Simulation summary

Within DFT-r2SCAN, Ti7Ni3 (space group P63mc) is found to have a mean atomic volume of 16 Å³/atom.
Ti₂NbPt (space group No. 40) was studied in DFT-r2SCAN, where its elastic constant C12 equals 104 GPa, its elastic constant C13 equals 105 GPa, its elastic constant C22 equals 311 GPa, its elastic constant C23 equals 158 GPa and its elastic constant C33 equals 312 GPa.
Sc₂CoPb (space group No. 123) was studied in MACE-MPA-0 (machine-learned potential), where its B0 equals 74 GPa.
Within r2SCAN+rVV10, In2Ga4O9 (space group C2/m) is found to have a B0 of 165 GPa.
Within r2SCAN+U, a neutral P vacancy in CrPO4 (space group Imma) (site 8g at 0.25 0.57 0.25, P-rich) is found to have a formation enthalpy of 11.0 eV.
Within DFT-PBEsol, FeMnPtPd₂Ni₃ (space group No. 6) (P = 3 GPa) is found to have a DOS near EF (about ±0.2 eV) of 0.947 states/eV per atom, a spin polarisation of the electronic states near the Fermi level of -49.69 % and a maximum site-projected spin moment of 3.390 μB.
NaAlSe₂ (space group No. 122) was studied in r2SCAN-L, where its computed band gap Eg equals 3.1 eV.
In₂Al₅As₄Sb₃ (space group No. 160) was studied in DFT (LDA), where its mean atomic volume equals 26 Å³/atom.
Ba4O3 (space group R-3m) was studied in r2SCAN+rVV10, where its mean atomic volume equals 26 Å³/atom.
Within DFT-r2SCAN, Ti₂NbIr (space group No. 131) is found to have a computed band gap Eg of 0.0 eV.
Mn₂Pd₁₂BiSb (space group No. 139) (ferromagnetic order) was studied in DFT-PBEsol, where its formation energy from the elements equals -0.3 eV atom⁻¹.
RhPS₄ (space group No. 2) (at T = 300 K) was studied in r2SCAN+rVV10, where its lattice thermal conductivity (κl) along [100] equals 23 W/(m K), its κ_lat (b axis) equals 1.4 W/(m K) and its lattice thermal conductivity along [001] equals 1.8 W/(m K).
ZrAgGe₂ (space group No. 129) was studied in HSE03, where its mean atomic volume equals 18 Å³/atom.
CaZn₂MnF₈ (space group No. 82) was studied in r2SCAN+U shifted to the HSE06 gap, where its n(0) equals 1.51, its high-frequency dielectric constant equals 2.28, its index of refraction n for 589 nm light equals 1.52, its optical birefringence (λ → ∞) equals 0.009, its optical birefringence at 589 nm equals 0.009 and its reciprocal dispersive power equals 81.
Zr₂GaB (space group No. 166) was studied in DFT-PBEsol, where its DOS near EF (about ±0.4 eV) equals 0.541 states/eV per atom.
PtAg6Au5 (space group C2/m) was studied in DFT-r2SCAN, where its bare intraband plasma frequency ħω_p equals 7.22 eV, its smallest principal Drude plasma energy ħω_p equals 6.82 eV, its −ε′/ε″ (633 nm) equals 1.3, its solar absorptance αs (opaque) equals 23 %, its luminous transmittance of a 10 nm thick film equals 44 % and its hyperbolic bandwidth equals 0.00 eV.
Within DFT-r2SCAN, V₂Ni₆Pt (space group No. 12) is found to have an intensity reflection coefficient at 450 nm of 71 %, an intensity reflection coefficient at 550 nm of 71 %, an intensity reflection coefficient at 633 nm of 70 % and an intensity reflection coefficient at 650 nm of 70 %.
The point defect C_As in CuAu-ordered InAlAs₂ (space group No. 115) was studied in DFT-HSE06, where its (0/1-) CTL above the VBM equals 0.04 eV and its (0/1-) CTL below the CBM equals 1.49 eV.
Cs₂BeI₅ (space group No. 8) was studied in r2SCAN+rVV10, where its mean Cs Bader volume equals 40.1 Å^3, its mean Be Bader volume equals 2.7 Å^3 and its mean I Bader volume equals 51.2 Å^3.
Within DFT-r2SCAN, Sr₂Ag₁₂In₅ (space group No. 166) is found to have an interband imaginary permittivity ε″ at 3 eV of 6.8 and an interband imaginary permittivity ε″ at 5 eV of 4.0.
Within optB88-vdW, LiSn₂As₂ (space group No. 166) is found to have a formation energy from the elements of -0.3 eV atom⁻¹.
Au₄Sn (space group No. 87) was studied in HISS+SOC, where its mean atomic volume equals 18 Å³/atom.
SrS2O6 (space group R-3m) was studied in DFT-HSE06, where its computed smallest direct band-gap energy Eg,dir equals 6.52 eV.
Within r2SCAN+rVV10, Cs₂ZnZrS₄ (space group No. 70) is found to have an E(VB) − E(VB−1) of 0.00 eV.
Within DFT-PBEsol, NbZr5C6 (space group P-3m1) is found to have a mean atomic volume of 12 Å³/atom.
Within r2SCAN with HSE06 band edges, the point defect As_In in Li₄InAsO₆ (space group No. 5) (remark: further charges may be stable) is found to have a zero-phonon line (ZPL) for hole capture at q = 0 of 2.65 eV, a reorganisation energy λ for hole capture by a centre of charge 0 of 1.35 eV, an average vibrational quantum for hole capture by a center of charge 0 of 66 meV, a Huang–Rhys factor S (lower bound, hole capture, q = 0) of 20.5, a classical activation energy for non-radiative capture of a hole by the defect with charge 0 of 0.31 eV and an emission maximum assuming radiative hole capture by a center of charge 0 of 1.30 eV.
bismuth copper selenium oxide (space group No. 129) was studied in HSE06+SOC, where its conductivity-to-relaxation-time ratio (undoped, a direction, 600 K) equals 0.012 ×10¹⁸ per Ω m s, its conductivity-to-relaxation-time ratio (undoped, a direction, 900 K) equals 0.24 ×10¹⁸ per Ω m s, its undoped electrical conductivity over relaxation time along the c axis at 600 K equals 0.0036 ×10¹⁸ per Ω m s and its undoped electrical conductivity over relaxation time along the c axis at 900 K equals 0.055 ×10¹⁸ per Ω m s.
magnesium orthotellurate (space group No. 146) was studied in r2SCAN+rVV10, where its magnetic moment per atom equals 0.0 μB per atom.
Within anisotropic Eliashberg theory in PBEsol, CuBi (space group Pmma) is found to have a Tc (aniso. Eliashberg) of 1.1 K. In the lab, CuBi (phase not stated) shows a superconducting temperature of 2.2 K (unstable phase).
NbMoSi (space group No. 62) was studied in DFT-r2SCAN, where its ρλ figure of merit along the worst transport axis equals 17.8 ×10⁻¹⁶ Ω m².
Within DFT-r2SCAN, NiHf₃S₆ (space group No. 148) is found to have a D_calc of 6.78 g/cm^3.
Within DFT-r2SCAN, La₁₀Sn₃As₃ (space group No. 189) is found to have a number of interstitial electrons per formula unit of 0.42.